{"formula": "Mn₂Co₄GeAs", "sg": "P4/mmm, No. 123", "xc": "r2SCAN meta-GGA", "shear modulus [GPa]": 97, "E [GPa]": 252}
{"formula": "TiIr₅", "sg": "Cmmm, No. 65", "xc": "r2SCAN meta-GGA", "mean Ti Bader volume [Å³]": 8.2, "mean Ir Bader volume [Å³]": 15.5}
{"formula": "chalcopyrite magnesium silicon phosphide", "sg": "I-42d, No. 122", "xc": "r2SCAN+rVV10 with independent particles and HSE06's gap, at long wavelengths", "long-wavelength birefringence in the independent-particle approximation": 0.020, "independent-particle refractive index in the long-wavelength limit": 2.77}
{"formula": "V3Al2C", "sg": "P4132", "xc": "r2SCAN meta-GGA", "computed electronic band gap [eV]": 0.00}
{"formula": "CaPdSeO₆", "sg": "P312, No. 149", "case": "electron transport", "xc": "HSE06 with spin–orbit coupling", "Seebeck coefficient S at T = 600 K and doping concentration 1e+18 cm⁻³ [μV K⁻¹]": -790, "Seebeck coefficient S at T = 600 K and doping concentration 1e+19 cm⁻³ [μV K⁻¹]": -592, "Seebeck coefficient S at T = 600 K and doping concentration 1e+20 cm⁻³ [μV K⁻¹]": -394, "Seebeck coefficient S at T = 600 K and doping concentration 1e+21 cm⁻³ [μV K⁻¹]": -201}
{"formula": "BaLaAgS₃", "sg": "Cmcm, No. 63", "xc": "r2SCAN+rVV10", "energy above hull (E_hull) [meV atom⁻¹]": 0.0, "E_coh [eV atom⁻¹]": 5.10, "density ρ [g/cm^3]": 5.14}
{"formula": "Cu4SnP10", "sg": "R3m", "xc": "r2SCAN meta-GGA", "remark": "signs depend on the cell's orientation", "frequency-doubling coefficient d22 [pm/V]": 115, "frequency-doubling coefficient d33 [pm/V]": 60.0, "frequency-doubling coefficient d31 [pm/V]": 43.8}
{"formula": "Na₂MgIn", "sg": "F-43m, No. 216", "xc": "r2SCAN meta-GGA", "unscreened Drude plasma frequency ħω_p [eV]": 5.00, "first (lowest) plasmon energy [eV]": 9.63, "localized surface plasmon resonance quality factor −ε1/ε2 at 633 nm": 0.35, "αs (opaque sample) [%]": 35, "daylight transmittance of a 10 nm film [%]": 18, "average interband dielectric loss factor ε″ over the 800–2500 nm band": 13}
{"formula": "Ti3Nb2Ge3", "sg": "P63/mcm", "xc": "r2SCAN meta-GGA", "cell volume per atom [Å3/atom]": 16.8}
{"formula": "C₄H₇N₃O₅S", "sg": "Cc, No. 9", "xc": "r2SCAN+rVV10", "density of states effective mass for electrons [mₑ]": 12, "NC (300 K) [cm^-3]": 1.1e+21, "gap to the next-higher conduction band [eV]": 0.00, "valence-band hole effective mass [mₑ]": 13, "density-of-states mass md* for holes [mₑ]": 12, "NV (300 K) [cm^-3]": 1.1e+21}
{"formula": "BaLaTi₂O₅", "sg": "P4/mmm, No. 123", "xc": "r2SCAN meta-GGA", "a-axis lattice constant [Å]": 3.979, "c lattice constant [Å]": 7.677}
{"formula": "Ti3NiPt2Ga2Al", "sg": "Amm2", "xc": "r2SCAN meta-GGA", "bulk modulus B0 [GPa]": 169}
{"formula": "TiPtPd₂", "sg": "P4/mmm, No. 123", "case": "same cell size and shape as HfPtPd₂", "xc": "r2SCAN meta-GGA", "min. optical phonon freq. at Γ (imag. as negative) [cm^-1]": 94.44}
{"formula": "CdOsF6", "sg": "R-3", "xc": "SevenNet-0 (machine-learned potential)", "min. optical phonon freq. at Γ (imag. as negative) [cm^-1]": 89.74}
{"formula": "Ba₂RuAlO₆", "sg": "Fm-3m, No. 225", "case": "[110]–[001] shear strain: +1.5%", "xc": "rev-vdW-DF2", "remark": "not the ground state", "magnetic moment [μB per atom]": 0.29}
{"formula": "La₂IrSi₃", "sg": "Fmmm, No. 69", "xc": "r2SCAN meta-GGA", "average La Bader charge [e]": 1.56, "average Ir Bader charge [e]": -1.78, "average Si Bader charge [e]": -0.45}